BaVSi2O7 (I4/m); r2SCAN+U; magnetic moment 0.00 μB/atom
AlNbO4 (F-43m); HSE06; computed smallest direct gap 6.622 eV; shear modulus (Hill average) 22.96 GPa; Young's modulus (Hill average) 64.13 GPa; elastic constant C11 122.4 GPa; elastic constant C12 93.33 GPa; elastic constant C44 31.23 GPa
HLiNNa (Pnma, #62); r2SCAN; electrons per atom (filled shells, N 2p) 4.7; band centre from the valence band top (filled shells, N 2p) -1.62 eV; electrons per atom (filled shells, H 1s) 0.3; band centre from the valence band top (filled shells, H 1s) -4.40 eV
SnPO4 (C2/m); r2SCAN shifted to the HSE06 gap; onset of direct absorption at 1 per μm 4.85 eV; computed onset above band gap 0.29 eV; onset of direct absorption at 10 per μm 5.26 eV; direct absorption at 589 nm 0.00 per μm; efficiency of an ideal solar cell 0.5 μm thick by direct absorption 0.0 %